First-principles data

r²SCAN+rVV10 gives monolayer TiS3 on ZrSiSe a W<sub>ad</sub> (unrelaxed) of 0.304 J m⁻², a height of the monolayer above the substrate surface of 3.335 angstrom, a contact work function of 4.897 eV and a vacuum-level shift ΔE<sub>vac</sub> upon sheet adsorption of 0.180 eV.
r²SCAN+rVV10 predicts that an IrTe<sub>2</sub> contact to monolayer HfS<sub>2</sub> has a W<sub>ad</sub> (unrelaxed) of 0.275 J m⁻², a height of the monolayer above the substrate surface of 3.339 angstrom and a contact work function of 5.130 eV.
r²SCAN+rVV10 gives a Td-WTe<sub>2</sub> contact to monolayer SnS<sub>2</sub> a W<sub>ad</sub> (unrelaxed) of 0.233 J m⁻², a height of the monolayer above the substrate surface of 3.434 angstrom, a contact work function of 4.678 eV and a vacuum-level shift ΔE<sub>vac</sub> upon sheet adsorption of 0.523 eV.
r²SCAN+rVV10 predicts that a W(110) contact to monolayer BiOBr has a W<sub>ad</sub> (unrelaxed) of 0.601 J m⁻², a height of the monolayer above the substrate surface of 2.682 angstrom, a contact work function of 4.906 eV and a vacuum-level shift ΔE<sub>vac</sub> upon sheet adsorption of -0.608 eV.
r²SCAN+rVV10 predicts that a Zn(0001) contact to monolayer PtS<sub>2</sub> has a W<sub>ad</sub> (unrelaxed) of 0.642 J m⁻², a height of the monolayer above the substrate surface of 2.822 angstrom, a contact work function of 4.232 eV and a vacuum-level shift ΔE<sub>vac</sub> upon sheet adsorption of 0.664 eV.
r²SCAN+rVV10 gives a MoSi<sub>2</sub>(110) contact to monolayer α-In<sub>2</sub>Se<sub>3</sub> (octahedral In down) a W<sub>ad</sub> (unrelaxed) of 1.163 J m⁻², a height of the monolayer above the substrate surface of 2.514 angstrom and a contact work function of 4.159 eV.
r²SCAN+rVV10 gives monolayer antimonene on HfTe2 a W<sub>ad</sub> (unrelaxed) of 0.236 J m⁻², a height of the monolayer above the substrate surface of 3.55 angstrom, a contact work function of 4.88 eV and a vacuum-level shift ΔE<sub>vac</sub> upon sheet adsorption of -0.0312 eV.
r²SCAN+rVV10 gives a RhTe<sub>2</sub> contact to monolayer WS<sub>2</sub> a W<sub>ad</sub> (unrelaxed) of 0.321 J m⁻², a height of the monolayer above the substrate surface of 3.373 angstrom, a contact work function of 5.159 eV and a vacuum-level shift ΔE<sub>vac</sub> upon sheet adsorption of -0.252 eV.
r²SCAN+rVV10 predicts that a Hf(10-10) contact to monolayer SnSe (remark: the sheet didn't stay whole) has a W<sub>ad</sub> (unrelaxed) of 4.133 J m⁻², a contact work function of 3.920 eV and a vacuum-level shift ΔE<sub>vac</sub> upon sheet adsorption of 1.092 eV.
r²SCAN+rVV10 gives monolayer Sb2Te3 on TaSe2 a W<sub>ad</sub> (unrelaxed) of 0.296 J m⁻², a height of the monolayer above the substrate surface of 3.39 angstrom, a contact work function of 5.62 eV and a vacuum-level shift ΔE<sub>vac</sub> upon sheet adsorption of -0.622 eV.
r²SCAN+rVV10 gives a Fe(110) contact to monolayer PtSe<sub>2</sub> a W<sub>ad</sub> (unrelaxed) of 1.82 J m⁻², a height of the monolayer above the substrate surface of 2.16 angstrom, a contact work function of 4.91 eV and a vacuum-level shift ΔE<sub>vac</sub> upon sheet adsorption of 0.112 eV.
r²SCAN+rVV10 gives a TiS<sub>2</sub> contact to monolayer BiOBr a W<sub>ad</sub> (unrelaxed) of 0.220 J m⁻², a height of the monolayer above the substrate surface of 3.316 angstrom, a contact work function of 5.973 eV and a vacuum-level shift ΔE<sub>vac</sub> upon sheet adsorption of -0.116 eV.
r²SCAN+rVV10 gives a MoSi<sub>2</sub>(110) contact to monolayer MoSe<sub>2</sub> a W<sub>ad</sub> (unrelaxed) of 0.754 J m⁻², a height of the monolayer above the substrate surface of 2.85 angstrom, a contact work function of 4.14 eV and a vacuum-level shift ΔE<sub>vac</sub> upon sheet adsorption of 0.193 eV.
r²SCAN+rVV10 gives a Cu(100) contact to monolayer antimonene a W<sub>ad</sub> (unrelaxed) of 1.274 J m⁻², a height of the monolayer above the substrate surface of 2.321 angstrom, a contact work function of 4.675 eV and a vacuum-level shift ΔE<sub>vac</sub> upon sheet adsorption of -0.403 eV.
r²SCAN+rVV10 gives a Mo(111) contact to monolayer WS<sub>2</sub> a W<sub>ad</sub> (unrelaxed) of 1.545 J m⁻², a height of the monolayer above the substrate surface of 1.998 angstrom, a contact work function of 3.998 eV and a vacuum-level shift ΔE<sub>vac</sub> upon sheet adsorption of 0.478 eV.